Simulation summary

| formula | space group | theory | remark | result | lab value |
|---|---|---|---|---|---|
| NaZnAlN2 | P21/m | r²SCANh | - | theoretical E_g^dir 2.23 eV; volumetric mass density 4.02 g cm⁻³; E_hull (compound itself excluded from the hull) 11 meV atom⁻¹ | - |
| KLaTe2 | R-3m | HSE | - | theoretical E_g^dir 2.85 eV | - |
| AlGeSbTe | P3m1 | HSE | - | theoretical E_g^dir 1.38 eV | - |
| Na2LaAuO3 | P4/mmm | HSE | - | theoretical E_g^dir 2.72 eV | - |
| La4AsP3 | Pm-3m | HSE | - | theoretical E_g^dir 0.08 eV | - |
| CoFe5O8 | C2/m | HSE | - | theoretical E_g^dir 0.92 eV; volumetric mass density 5.24 g cm⁻³ | - |
| KNaAu2H6 | P4/m | HSE | - | theoretical E_g^dir 3.16 eV | - |
| Ba2BiInO6 | Fm-3m | HSE | - | theoretical E_g^dir 0.89 eV | - |
| NaBa2AsTe | P4/nmm | HSE | - | theoretical E_g^dir 0.40 eV | - |
| MgZrN2 | I41/amd | HSE | - | theoretical E_g^dir 1.61 eV; volumetric mass density 5.26 g cm⁻³ | - |
| Be2ZrF8 | I-4 | HSE | - | theoretical E_g^dir 8.12 eV | - |
| PtBe5 | F-43m | r²SCAN | - | theoretical E_g^dir 0.78 eV | - |
| Rb2MgGe4 | F-43m | HSE | - | theoretical E_g^dir 1.61 eV | - |
| Ba2PrBiO6 | P21/c | GGA-PBE | 4f levels left out | theoretical E_g^dir 1.91 eV | - |
| OsTe2 | Pnnm | HSE | - | theoretical E_g^dir 1.61 eV | - |
| K4S5 | Cm | HSEsol | - | theoretical E_g^dir 2.68 eV; volumetric mass density 2.07 g cm⁻³; E_hull (compound itself excluded from the hull) 57 meV atom⁻¹ | - |
| Ca2PbMoO6 | Cmcm | HSE | - | theoretical E_g^dir 2.92 eV | - |
| Ba2CdUO6 | Fm-3m | r²SCAN | - | theoretical E_g^dir 2.03 eV | - |
| CaMnZnP2 | P3m1 | HSE | - | theoretical E_g^dir 1.71 eV | - |
| InF3 | R-3c | r²SCAN | - | theoretical E_g^dir 5.18 eV | band gap = 8.2 eV |
| CaAu2Cl4 | I4/mcm | HSE | - | theoretical E_g^dir 3.67 eV; bandgap calculated with spin–orbit coupling (SOC) 3.41 eV; volumetric mass density 5.35 g cm⁻³; E_hull (compound itself excluded from the hull) 51 meV atom⁻¹ | - |
| Mg(BF4)I | Cm | r²SCAN | - | theoretical E_g^dir 4.52 eV | - |
| LiNiN | P2_1/c | HSE | - | theoretical E_g^dir 1.52 eV | - |
| BaGa2O4 | P6322 | GGA-PBE | - | theoretical E_g^dir 3.07 eV | - |